{"formula": "TiIrCu4", "sg": "F-43m", "xc": "r2SCAN meta-GGA", "volume of the conventional unit cell (24 atoms) [Å³]": 298.6}
{"formula": "Sr3Al2O6", "sg": "I4/mmm", "xc": "r2SCAN meta-GGA", "conventional cell volume (22 atoms) [Å³]": 283.6}
{"formula": "rhombohedral Pt6S7O", "sg": "R32, No. 155", "xc": "SevenNet-l3i5 (machine-learned potential)", "cell volume (hexagonal axes) [Å³]": 811.4, "number of atoms in the cell": 42, "volume per atom [Å³]": 19.32}
{"formula": "orthorhombic FrH2AsO4", "sg": "Fdd2, No. 43", "xc": "r2SCAN meta-GGA", "cell volume (64 atoms) [Å³]": 1069, "volume per atom [Å³]": 16.70}
{"formula": "cubic MnMo2O4", "sg": "Fd-3m, No. 227", "xc": "r2SCAN+U", "cell volume [Å³]": 702.2, "number of formula units Z": 8, "volume per atom [Å³]": 12.54}
{"formula": "rhombohedral KNbO3", "sg": "R3m", "xc": "MACE-MPA-0 (machine-learned potential)", "unit cell volume (hexagonal axes) [Å³]": 205.9, "number of formula units Z": 3}
{"formula": "monoclinic SnPt3S8", "sg": "P2/m, No. 10", "xc": "r2SCAN+D3(BJ)", "volume of the conventional unit cell [Å³]": 239.2, "number of formula units Z": 1, "volume per atom [Å³]": 19.93}
{"formula": "monoclinic Ba2Sr2Ga5AlO12Te", "sg": "C2, No. 5", "xc": "r2SCAN meta-GGA", "volume of the unit cell [Å³]": 908.5, "number of formula units Z": 2}